Calculated properties

LDA predicts that AlVRe2 (space group F-43m) has a conventional cell volume of 220.7 Å³, a number of atoms in the cell of 16 and a volume per atom of 13.79 Å³.
r2SCAN predicts that Mg5Pt10Si16 (space group F-43m) has a unit cell volume (124 atoms) of 2004 Å³ and a volume per atom of 16.16 Å³.
MACE-MPA-0 (machine-learned potential) predicts that rhombohedral TlYS2 (space group R-3m, #166) has a cell volume (hexagonal axes) of 319.7 Å³, a number of formula units Z of 3 and a volume per atom of 26.64 Å³.
r2SCAN+U gives monoclinic CrSbO5 (space group C2/c, #15) a unit cell volume of 387.2 Å³ and a number of formula units Z of 4.
r2SCAN+SOC predicts that monoclinic HfZr2C2 (space group C2/m, #12) has a unit-cell volume (10 atoms) of 154.2 Å³.
revTPSS predicts that tetragonal DyCu4Al8 (space group I4/mmm, #139) has a cell volume V (26 atoms) of 386.6 Å³ and a volume per atom of 14.87 Å³.
PET-OMat-S (machine-learned potential) predicts that rhombohedral KYSTe (space group R3m, #160) has a cell volume V (hexagonal axes, 12 atoms) of 369.5 Å³.
r2SCAN predicts that Na2AgPbF6 (space group R3) has a volume of the conventional unit cell (hexagonal axes, 30 atoms) of 457.5 Å³.
revPBE+D3 gives orthorhombic MoBr3 (space group Pmmn, #59) a unit cell volume (16 atoms) of 436.8 Å³.
r2SCAN gives tetragonal SnSi2Ge3 (space group I-4m2, #119) a unit cell volume (12 atoms) of 282.7 Å³.
r2SCAN gives Mo4Ir5Ge (space group Amm2) a unit cell volume of 592.0 Å³, a number of formula units Z of 4 and a volume per atom of 14.80 Å³.
r2SCAN gives orthorhombic Ca3AgZn (space group Pmc2_1, #26) a volume of the unit cell of 286.5 Å³ and a number of atoms in the cell of 10.